Simulation summary

tetragonal SrCaCu4O4 (I-4m2)
functional: DFT (PBEsol)
average volume per atom: 14 A^3/atom

triclinic C10H12N2O8S2 (P-1)
functional: r2SCAN0
calculated band gap: 6.1 eV

monoclinic CaLaY2Se4 (P2/m)
functional: r2SCAN+rVV10
R(450 nm): 6 %
R(550 nm): 27 %
R(633 nm): 43 %
R(650 nm): 47 %

monoclinic NaY(NH2)4 (Cc)
functional: r2SCAN meta-GGA
m_h* (16° from a*): 4.3 m₀
hole effective mass at 16° from the c axis: 9.9 m₀
hole effective mass along b: 12 m₀

monoclinic Nb9O21(AsO4) (C2)
functional: r2SCAN meta-GGA
energy separation between the two highest valence bands: 0.00 eV

Cu3Ta7O19 (P63/m), O vacancy, site 4e at 0 0 0.16
functional: r2SCAN with HSE06 band edges
remark: further charges may be stable
E_ZPL (hole capture, initial charge +1): 1.50 eV
reorganization energy for hole capture by the q = +1 defect: 0.90 eV
average phonon energy for hole capture in charge state +1: 51 meV
lower limit of the Huang-Rhys parameter for hole capture at q = +1: 17.6
classical hole capture barrier (q = +1): 0.10 eV
vertical emission energy for radiative hole capture by the +1 state: 0.60 eV

tetragonal PdO (P42/mmc)
functional: r2SCAN meta-GGA
bulk modulus divided by modulus of rigidity: 4.98
P-wave velocity V_P: 5.30 km s⁻¹
shear sound velocity: 2.11 km s⁻¹
mean acoustic wave velocity: 2.39 km s⁻¹
Debye temperature θ_D: 307 K
minimum lattice thermal conductivity: 0.98 W/(m·K)

orthorhombic La2Ni3Ge5 (Ibam)
functional: r2SCAN meta-GGA
average volume per atom: 18 A^3/atom

tetragonal Y4Sb3O (P4/nmm)
functional: r2SCAN meta-GGA
magnetic moment: 0.0 μ_B/atom

monoclinic Ca6Bi2AsP (P21/c)
functional: r2SCAN+rVV10
incompressibility: 40 GPa

tetragonal Zr4Pt (I4/mmm)
functional: r2SCAN meta-GGA
R(450 nm): 56 %
R(550 nm): 57 %
R(633 nm): 61 %
R(650 nm): 62 %

cubic Mg3ZnTe4(221) slab (P-43m)
functional: r2SCAN+rVV10
surface energy: 0.6 J m-2